Simulation summary

formula; symmetry; method; vib. entropy (50 K) [J/(mol K)]; vib. entropy (100 K) [J/(mol K)]; vib. entropy (200 K) [J/(mol K)]; vib. entropy (298 K) [J/(mol K)]; vib. entropy (600 K) [J/(mol K)]; vib. entropy (1000 K) [J/(mol K)]; measured
TeO₂; P-1; r2SCAN+rVV10; 7.5; 21.6; 48.0; 69.6; 115.2; 151.8; TeO2 (P41212): standard entropy 16.99 cal/(mol K) (298 K)
AgCd₂AlTe₄; I-42m; r2SCAN+rVV10; 77.6; 164.8; 282.4; 356.8; 493.6; 595.2; -
Zr₁₁Os₄; Fm-3m; r²SCAN; 69; 210; 424; 566; 820; 1011; -
NiPdV₂O₈; P-3m1; r2SCAN+U; 10; 44; 134; 214; 386; 530; -
Cs₂Li₃I₅; C2/m; r2SCAN+rVV10; 132; 253; 401; 495; 666; 793; -
Rb₂RhF₆; P-3m1; r²SCAN; 41.4; 106.2; 208.8; 282.6; 427.5; 540.0; -
Er2S3; Pnma; r²SCAN; 16.0; 50.5; 112.5; 156.5; 240.0; 303.0; -
K6CuSi2O8; P-1; r²SCAN; 41; 136; 301; 425; 682; 887; -
Ti₅Ge₄; Pnma; r²SCAN; 12.6; 62.1; 167.4; 245.7; 395.1; 507.6; -
SrAl₂Te₂Se₂; Cccm; r2SCAN+rVV10; 44.1; 108.5; 201.6; 263.9; 381.5; 469.7; -
NdRh₃B; Pm-3m; r²SCAN; 14.5; 52.5; 113.5; 155.5; 237.0; 299.5; -
SnSbBS₄; P2₁; r2SCAN+rVV10; 35.0; 85.4; 163.8; 219.8; 330.4; 416.5; -